At the PBEsol+DMFT level, TaCo4Al5 (P4/mmm) shows a Sommerfeld coefficient γ of 12.21 mJ/(mol K²).
According to r2SCAN+rVV10, Ag2InSnTe4 (I-42m) has an E above hull of 88 meV per atom, an E_coh of 2.99 eV per atom, an electronic DOS g(EF) of 0.36 per eV per atom, a γ_band of 6.72 mJ/(mol K²), a density of 5.78 g/cm3 and a formation energy with SOC of -0.173 eV per atom.